{"formula": "Cr2H13Li5", "sg": "#12", "xc": "DFT (r2SCAN)", "magnetic moment [μB/formula unit]": 2.0}
{"formula": "Co3Fe2Mn", "sg": "#123", "xc": "r2SCAN+rVV10", "magnetic moment [μB/formula unit]": 14.00}
{"formula": "TiRe2Al", "sg": "Fm-3m", "xc": "BEEF-vdW", "magnetic moment [μB/formula unit]": 0.00}
{"formula": "O3Tl2", "sg": "#12", "xc": "DFT (r2SCAN)", "magnetic moment [μB/formula unit]": 0.00}
{"formula": "CuNbORb2Te3", "sg": "#14", "xc": "DFT (r2SCAN)", "magnetic moment [μB/formula unit]": 0.00}
{"formula": "Heusler AlFe2Ti", "xc": "LDA (VWN)", "magnetic moment [μB/formula unit]": 0.78}
{"formula": "CsSe8Ti5", "sg": "#12", "xc": "DFT (r2SCAN)", "magnetic moment [μB/formula unit]": 0.00}
{"formula": "As3CaFe5", "sg": "#11", "xc": "DFT (r2SCAN)", "magnetic moment [μB/formula unit]": 3.62}
{"formula": "B2CaCo3", "sg": "#191", "xc": "DFT (r2SCAN)", "magnetic moment [μB/formula unit]": 0.00}
{"formula": "MgHf", "sg": "P4/nmm", "xc": "DFT (r2SCAN)", "magnetic moment [μB/formula unit]": 0.00}
{"formula": "CdMg4S5", "sg": "#139", "xc": "HSEsol", "magnetic moment [μB/formula unit]": 0.00}
{"formula": "layered hexagonal MgMoN2", "xc": "DFT (r2SCAN)", "magnetic moment [μB/formula unit]": 0.00}
{"formula": "O9Sr3Tc2Zn", "sg": "#164", "xc": "DFT (r2SCAN)", "magnetic moment [μB/formula unit]": 0.00}
{"formula": "Al2CuNi", "sg": "#225", "xc": "DFT (r2SCAN)", "magnetic moment [μB/formula unit]": 0.00}
{"formula": "Al6TiV", "sg": "#123", "xc": "DFT-PBE", "magnetic moment [μB/formula unit]": 0.00}
{"formula": "Al3As4In", "sg": "#121", "xc": "r2SCAN+rVV10", "magnetic moment [μB/formula unit]": 0.00}
{"formula": "CsLaZnTe3", "sg": "Cmcm", "xc": "r2SCAN+rVV10", "magnetic moment [μB/formula unit]": 0.00}
{"formula": "H4TaV", "sg": "#156", "xc": "DFT (r2SCAN)", "magnetic moment [μB/formula unit]": 0.00}
{"formula": "NiTe6Zr3", "sg": "#162", "xc": "DFT (r2SCAN)", "magnetic moment [μB/formula unit]": 0.70}
{"formula": "Ba2As", "sg": "R-3m", "xc": "vdW-DF-cx", "magnetic moment [μB/formula unit]": 0.00}
{"formula": "Ru2ScV", "sg": "#225", "xc": "DFT (r2SCAN)", "magnetic moment [μB/formula unit]": 0.00}
{"formula": "orthorhombic yttrium nickelate perovskite", "xc": "r2SCAN+rVV10", "magnetic moment [μB/formula unit]": 1.0}
{"formula": "C3SiZr4", "sg": "#194", "xc": "DFT (r2SCAN)", "magnetic moment [μB/formula unit]": 0.00}
{"formula": "B3Os2", "sg": "#63", "xc": "DFT (r2SCAN)", "magnetic moment [μB/formula unit]": 0.00}
{"formula": "Mn2Ni3P3", "sg": "#139", "xc": "r2SCAN+rVV10", "magnetic moment [μB/formula unit]": 0.03}
{"formula": "Na5O5Sb", "sg": "#12", "xc": "DFT (r2SCAN)", "magnetic moment [μB/formula unit]": 0.00}
{"formula": "AsO6Sb3", "sg": "#166", "xc": "DFT-PBE", "magnetic moment [μB/formula unit]": 0.00}
{"formula": "Co3Pd3V4", "sg": "#6", "xc": "AM05", "magnetic moment [μB/formula unit]": 0.13}
{"formula": "GaSb9Sr11", "sg": "#45", "xc": "r2SCAN+rVV10", "magnetic moment [μB/formula unit]": 0.00}
{"formula": "double perovskite Ca2LuO6Ta", "xc": "r2SCANh", "magnetic moment [μB/formula unit]": 0.00}
{"formula": "C4CrSiTi2", "sg": "#156", "xc": "WC", "remark": "another spin order may be lower", "magnetic moment [μB/formula unit]": 2.00}
{"formula": "BaNaO6ReTa", "sg": "#216", "xc": "DFT (r2SCAN)", "magnetic moment [μB/formula unit]": 0.00}